{"formula": "VCa2O3", "sg": "Immm", "case": "at a temperature of 600 K", "xc": "r2SCAN+U", "κph [W/mK]": 11, "isotopically pure lattice thermal conductivity [W/mK]": 11, "phonon thermal conductivity for a grain size of 100 nm [W/mK]": 6.5, "lattice thermal diffusivity [mm²/s]": 3.3, "CV per unit volume [MJ/(m³ K)]": 3.18, "specific-heat-weighted anharmonic phonon linewidth in percent of frequency": 2.8}
{"formula": "GaFeCaO4", "sg": "Cmcm", "case": "at a temperature of 300 K", "xc": "r2SCAN+U", "κph [W/mK]": 17, "isotopically pure lattice thermal conductivity [W/mK]": 17, "phonon thermal conductivity for a grain size of 100 nm [W/mK]": 12, "lattice thermal diffusivity [mm²/s]": 7.0, "CV per unit volume [MJ/(m³ K)]": 2.46, "specific-heat-weighted anharmonic phonon linewidth in percent of frequency": 1.3}
{"formula": "stannite CuZn2InS4", "sg": "I-42m", "case": "at 300 K", "xc": "r²SCAN", "κph [W/mK]": 14, "isotopically pure lattice thermal conductivity [W/mK]": 14, "phonon thermal conductivity for a grain size of 100 nm [W/mK]": 5.0, "lattice thermal diffusivity [mm²/s]": 7.3, "CV per unit volume [MJ/(m³ K)]": 1.85, "specific-heat-weighted anharmonic phonon linewidth in percent of frequency": 1.5}
{"formula": "Ca5Ge2P6", "sg": "Pbam", "case": "at 600 K", "xc": "r²SCAN", "κph [W/mK]": 1.8, "isotopically pure lattice thermal conductivity [W/mK]": 1.8, "phonon thermal conductivity for a grain size of 100 nm [W/mK]": 1.6, "lattice thermal diffusivity [mm²/s]": 0.99, "CV per unit volume [MJ/(m³ K)]": 1.81, "specific-heat-weighted anharmonic phonon linewidth in percent of frequency": 3.4}
{"formula": "Sc4SbN3", "sg": "P63/mmc", "case": "at a temperature of 600 K", "xc": "r²SCAN", "remark": "metallic, and in good metals electrons carry most of the heat; the lattice part leaves out scattering by electrons, so may be too high", "κph [W/mK]": 5.0, "isotopically pure lattice thermal conductivity [W/mK]": 5.0, "phonon thermal conductivity for a grain size of 100 nm [W/mK]": 4.2, "lattice thermal diffusivity [mm²/s]": 1.8, "CV per unit volume [MJ/(m³ K)]": 2.79, "specific-heat-weighted anharmonic phonon linewidth in percent of frequency": 2.1}
{"formula": "DyKS2", "sg": "R-3m", "case": "at a temperature of 600 K", "xc": "r2SCAN+rVV10", "κph [W/mK]": 2.4, "isotopically pure lattice thermal conductivity [W/mK]": 2.5, "phonon thermal conductivity for a grain size of 100 nm [W/mK]": 1.9, "lattice thermal diffusivity [mm²/s]": 1.5, "CV per unit volume [MJ/(m³ K)]": 1.61, "specific-heat-weighted anharmonic phonon linewidth in percent of frequency": 3.4}
{"formula": "Sr5As2OSe", "sg": "Cmc21", "case": "at a temperature of 300 K", "xc": "r2SCAN+rVV10", "κL along a [W/mK]": 2.0, "κL along b [W/mK]": 0.93, "phonon thermal conductivity parallel to c [W/mK]": 0.93}
{"formula": "HgCu2SiTe3S", "sg": "Cm", "case": "at a temperature of 300 K", "xc": "r2SCAN+rVV10", "κL along a [W/mK]": 1.4, "κL along b [W/mK]": 1.3, "phonon thermal conductivity parallel to c [W/mK]": 1.2}